Computed values

DFT-r2SCAN gives the Hf-Zr-Ni compound Hf2ZrNi9 (P4/mmm) a ΔH_f of -0.44 eV per atom.
DFT-r2SCAN predicts that the cesium silver scandium fluoride Cs2AgSc3F12 (R-3m) has a ΔH_f of -3.66 eV per atom.
revPBE+D3 predicts that La3Ni (Pnma) has a ΔH_f of -0.14 eV per atom. In experiments on La3Ni (Pnma), the formation enthalpy is -52.1 kJ/mol, or -0.135 eV/atom.
mBEEF predicts that CdIn2S4 (I4/m) has a ΔH_f of -0.62 eV per atom.
DFT-r2SCAN predicts that Cu2CdGeTeSe3 (Cm) has a ΔH_f of -0.36 eV per atom.
DFT-PBEsol predicts that C11b NbSi2 (I4/mmm) has a ΔH_f of -0.56 eV per atom. Experiment gives NbSi2 (P6222) a formation enthalpy of -138 kJ/mol (298 K).
PET-OMAD-S (machine-learned potential) gives ordered W0.5Mo0.5S2 (P-6m2) (remark: doubtful: it includes the strain energy of another functional's geometry) a ΔH_f of -0.94 eV per atom.
DFT-r2SCAN gives the yttrium gallium germanide YGaGe (Cmcm) a ΔH_f of -0.68 eV per atom.
PET-OMat-S (machine-learned potential) gives the Ti-Zr-V-Bi compound Ti3Zr3VBi2 (P-62m) a ΔH_f of -0.22 eV per atom.
r²SCAN+rVV10 gives the Ti-Rh-Ag compound Ti3Rh2Ag (P4/mmm) a ΔH_f of -0.51 eV per atom.
DFT-r2SCAN predicts that the niobium tungsten titanium carbide Nb2WTiC4 (Cm) has a ΔH_f of -0.24 eV per atom.
DFT-HSE06 gives ordered Ga0.75Al0.25As0.5Sb0.5 (P3m1) (remark: doubtful: it includes the strain energy of another functional's geometry) a ΔH_f of -0.35 eV per atom.
DFT-r2SCAN predicts that the Ti-Nb-Mo compound Ti4Nb4Mo (I4/mmm) has a ΔH_f of 0.02 eV per atom.
r²SCAN+U predicts that the bismuth nickel plutonium oxide BiNiPuO6 (P-31c) has a ΔH_f of -1.88 eV per atom.
r²SCAN+rVV10 gives Cs3SbTe4 (I-43m) a ΔH_f of -0.84 eV per atom.
mBEEF gives the Hf-Ta-Nb compound HfTa2Nb2 (C2/m) a ΔH_f of 0.05 eV per atom.
PET-OMat-S (machine-learned potential) predicts that the Y-Hf-Zr compound YHfZr2 (P4/mmm) has a ΔH_f of 0.15 eV per atom.
SevenNet-0 (machine-learned potential) predicts that ZnIn4P4Se (R3m) has a ΔH_f of -0.31 eV per atom.
r²SCAN+U gives Ba2PuPoO6 (P-1) a ΔH_f of -2.71 eV per atom.
DFT-r2SCAN gives TiMo2Au (P4/nmm) a ΔH_f of -0.27 eV per atom.
DFT-r2SCAN predicts that the potassium cadmium zinc sulfide K2CdZn2S4 (C2/m) has a ΔH_f of -1.10 eV per atom.
DFT-r2SCAN predicts that the Y-Ru-Rh-Ga compound Y2RuRhGa (Imm2) has a ΔH_f of -0.72 eV per atom.
DFT-r2SCAN gives Ag2VO2(PO4) (C2/m) a ΔH_f of -1.82 eV per atom.
TM gives the Ir-Pt-Al compound Ir3PtAl4 (R-3m) a ΔH_f of -0.86 eV per atom.